Computed values

Li4SrBr6 (Cmcm, #63) by r2SCAN -> conduction-band effective mass 0.88 m0
CdBeTe2 (I-42d) by r²SCAN+rVV10 -> energy above the convex hull 18 meV/atom, cohesive energy of the solid 3.03 eV/atom, theoretical density 5.63 g/cm3, E_form (SOC) -0.462 eV/atom
NaAcTe2 (R-3m, #166) by HSE06 -> calculated E_gap 2.3 eV
La2IrAl3 (P63/mmc, #194) by r2SCAN -> mean Bader basin volume V_Bader of La 22.5 Å³, mean Bader basin volume V_Bader of Ir 35.2 Å³, mean Bader basin volume V_Bader of Al 15.6 Å³
BaWF5 (C2/c) by HSE06 -> largest absolute integrated magnetization in any W atomic sphere 1.46 μB
NiMn2S4 (Fd-3m, #227) by r2SCAN -> R at λ = 450 nm 41 %, R at λ = 550 nm 30 %, R at λ = 633 nm 33 %, R at λ = 650 nm 33 %
Y4CSeS2 (P2/m, #10), I on the S site (site 2 of 2), sublattice concentration 1/8 by LDA -> density of electronic states g(E) within roughly 0.4 eV on either side of the Fermi level 0.307 states/eV per atom
In5As2Sb3 (Imm2) by PET-OMat-S (machine-learned potential) -> lowest ω_opt(Γ) (< 0 if imaginary) 31.84 1/cm
V2MoSe8 (Cmm2, #35) by PBEsol -> formation energy from the elements -0.2 eV/atom
Ba2MgPt3Ga4 (P-4m2) by r2SCAN -> calculated E_gap 0.0 eV
SiGe (65.625% Ge)/SiGe (40.625% Ge) heterostructure, pseudomorphic on Si0.5Ge0.5(110) by HSE06+SOC -> barrier height for electrons going from Si0.34375Ge0.65625 to Si0.59375Ge0.40625 -0.110 eV, barrier height for holes going from Si0.34375Ge0.65625 to Si0.59375Ge0.40625 0.232 eV, calculated band gap Eg of Si0.34375Ge0.65625 0.880 eV, calculated band gap Eg of Si0.59375Ge0.40625 1.002 eV
cubic GeTe (Fm-3m, #225) by r²SCAN+SOC (remark: The undoped crystal's own electrons and holes change the coefficient by 10 μV/K or more up to 10¹⁸ per cm³ at 300 K, up to 10¹⁹ at 600 K and up to 10²⁰ at 900 K, and the second set's often at heavier doping and lower temperature too. Those values hang on the gap, and on giving electrons and holes the same relaxation time. r2SCAN can close a real gap. HSE06 gives these bands a gap of 0.29 eV) -> undoped Seebeck coefficient at 600 K in the density-of-states scattering model 63 uV/K, undoped Seebeck coefficient at 900 K in the density-of-states scattering model 46 uV/K
C6H10O6 (C2, #5) by r²SCAN+rVV10 -> hole effective mass along [010] 1.5 m0, mh* (4° from a) 31 m0
KBe2Bi2 (I4/mmm, #139) by r2SCAN -> calculated E_gap 0.0 eV
KCdGeBr5 (C2/c, #15) by r²SCAN+rVV10 shifted to the HSE06 gap -> n(0) 2.03, ε∞ 4.13, optical constant n at 589 nm 2.14, optical birefringence (λ → ∞) 0.115, refractive-index anisotropy at 589 nm 0.173, Abbe number Vd 11
orthorhombic SrGe2 by HSE06 -> calculated E_gap 0.8 eV
Ca2Zn2As3 (C2/m), electrons by r²SCAN+SOC (remark: The undoped crystal's own electrons and holes change the coefficient by 10 μV/K or more up to 10¹⁸ per cm³ at 600 K and up to 10¹⁹ at 900 K, and the second set's often at heavier doping and lower temperature too. Those values, of which some even have their sign reversed, hang on the gap, and on giving electrons and holes the same relaxation time. r2SCAN usually makes a gap too narrow. HSE06 gives these bands a gap of 0.80 eV) -> thermoelectric power (TEP) at 300 K with doping of 1e+18 per cubic centimetre -440 uV/K, thermoelectric power (TEP) at 300 K with doping of 1e+19 per cubic centimetre -253 uV/K, thermoelectric power (TEP) at 300 K with doping of 1e+20 per cubic centimetre -106 uV/K, thermoelectric power (TEP) at 300 K with doping of 1e+21 per cubic centimetre -14 uV/K
LiBaAs (P-6m2, #187), C on the As site, in the growth environment that most promotes this defect by r²SCAN+rVV10 with HSE06 band edges -> ΔHf (EF = E_VBM + Eg/2) 2.90 eV
BiCdSe2I (C2/m) by r²SCAN+rVV10 -> mean energy of the filled selenium 4p states measured from the valence band edge -2.08 eV, occupation n_5p per I atom 5.5, mean energy of the filled iodine 5p states measured from the valence band edge -1.76 eV
AgCN4H4 (P-1, #2), neutral H interstitial, 40-atom supercell by HSE06+D3(BJ) (remark: doubtful: differences from other cells or methods may come from unequal k-meshes, smearings or other settings) -> highest spin moment of any atom 0.238 μB
CrPd3Au2 (Cmmm, #65) by r2SCAN -> Drude plasma frequency 3.95 eV, rms Fermi velocity ⟨v_F²⟩^(1/2) 3.26 ×10⁵ m/s, λ × ρ0 12.8 ×10⁻¹⁶ Ω m², ħω_p,min 3.60 eV, max. plasma freq. 4.44 eV, resistivity × MFP along the best axis 10.6 ×10⁻¹⁶ Ω m²
half-Heusler LuNiBi by LDA (remark: doubtful: the gap is so narrow that the bands may be crossed or inverted) -> calculated E_gap 0.1 eV
C28H22CuN4O6 (P-1, #2) by r²SCAN+rVV10 -> conduction-band effective mass 33.00 m0
SrMgF4 (Cmc21) by AFQMC on cohesion (with the RPA's size correction) -> AFQMC cohesive energy 5.133 eV/atom, relative correlation contribution to the cohesive energy 23 %